r²SCAN+SOC predicts that negative charge carriers (e⁻) in Ba₃Bi₂O₈ (barium bismuth oxide) in R3̄m has a Seebeck coefficient at 300 K (doping 1e+18 per cm³) of -372 μV/K, a Seebeck coefficient at 300 K (doping 1e+19 per cm³) of -185 μV/K and a Seebeck coefficient at 300 K (doping 1e+20 per cm³) of -57 μV/K.
r²SCAN+SOC gives negative charge carriers (e⁻) in ordered Sr₀.₅Ca₀.₅S in R3̄m a Seebeck coefficient at 300 K (doping 1e+18 per cm³) of -499 μV/K, a Seebeck coefficient at 300 K (doping 1e+19 per cm³) of -303 μV/K, a Seebeck coefficient at 300 K (doping 1e+20 per cm³) of -127 μV/K and a Seebeck coefficient at 300 K (doping 1e+21 per cm³) of -32 μV/K.
r²SCAN+SOC gives holes in hexagonal Rb3Sb in P63/mmc (remark: The undoped crystal's own electrons and holes change the coefficient by 10 μV/K or more up to 10¹⁹ per cm³ at 600 K and up to 10²⁰ at 900 K, and the second set's often at heavier doping and lower temperature too. Those values, of which some even have their sign reversed, hang on the gap, and on giving electrons and holes the same relaxation time. r2SCAN usually makes a gap too narrow. HSE06 gives these bands a gap of 0.59 eV) a Seebeck coefficient at 300 K (doping 1e+18 per cm³) of 753 μV/K, a Seebeck coefficient at 300 K (doping 1e+19 per cm³) of 556 μV/K, a Seebeck coefficient at 300 K (doping 1e+20 per cm³) of 359 μV/K and a Seebeck coefficient at 300 K (doping 1e+21 per cm³) of 165 μV/K.
r²SCAN+SOC gives negative charge carriers (e⁻) in LaRhO₃ (lanthanum rhodium oxide) in Pnma (remark: The undoped crystal's own electrons and holes change the coefficient by 10 μV/K or more up to 10¹⁸ per cm³ at 600 K and up to 10¹⁹ at 900 K, and the second set's often at heavier doping and lower temperature too. Those values hang on the gap, and on giving electrons and holes the same relaxation time. r2SCAN usually makes a gap too narrow. HSE06 gives these bands a gap of 2.12 eV) a Seebeck coefficient at 300 K (doping 1e+18 per cm³) of -711 μV/K, a Seebeck coefficient at 300 K (doping 1e+19 per cm³) of -513 μV/K, a Seebeck coefficient at 300 K (doping 1e+20 per cm³) of -319 μV/K and a Seebeck coefficient at 300 K (doping 1e+21 per cm³) of -152 μV/K.
HSE06+SOC gives negative charge carriers (e⁻) in grumiplucite (Bi₂HgS₄) a Seebeck coefficient at 300 K (doping 1e+18 per cm³) of -364 μV/K, a Seebeck coefficient at 300 K (doping 1e+19 per cm³) of -180 μV/K and a Seebeck coefficient at 300 K (doping 1e+20 per cm³) of -69 μV/K.
r²SCAN+SOC gives p-type conduction in NaGaH₃BP₂O₁₀ in C2/c (remark: The holes are so heavy that they may hop rather than move in bands, which the calculation assumes) a Seebeck coefficient at 300 K (doping 1e+18 per cm³) of 778 μV/K, a Seebeck coefficient at 300 K (doping 1e+19 per cm³) of 580 μV/K, a Seebeck coefficient at 300 K (doping 1e+20 per cm³) of 382 μV/K and a Seebeck coefficient at 300 K (doping 1e+21 per cm³) of 184 μV/K.
r²SCAN+SOC predicts that negative charge carriers (e⁻) in AlZrSbO₆ in P4₂nm has a Seebeck coefficient at 300 K (doping 1e+18 per cm³) of -501 μV/K, a Seebeck coefficient at 300 K (doping 1e+19 per cm³) of -305 μV/K, a Seebeck coefficient at 300 K (doping 1e+20 per cm³) of -131 μV/K and a Seebeck coefficient at 300 K (doping 1e+21 per cm³) of -42 μV/K.
HSE06+SOC gives electrons in rock-salt SrSe in Fm-3m a Seebeck coefficient at 300 K (doping 1e+18 per cm³) of -486 μV/K, a Seebeck coefficient at 300 K (doping 1e+19 per cm³) of -291 μV/K, a Seebeck coefficient at 300 K (doping 1e+20 per cm³) of -118 μV/K and a Seebeck coefficient at 300 K (doping 1e+21 per cm³) of -29 μV/K.